compound  functional  remark  electron injection barrier [eV]  hole injection barrier [eV]
cubic CoSi (100)/zircon-type GdVO$_4$ (110) Schottky contact  r2SCAN+rVV10 with HSE06 band edges  this method failed a lab check: a barrier's change between two metals on one substrate; 4f levels left out  0.46  4.00